DFT results

Q: What does HISS give for Na2MnGeS4 [I-4]?
A: The largest spin moment on one atom is 4.505 μB.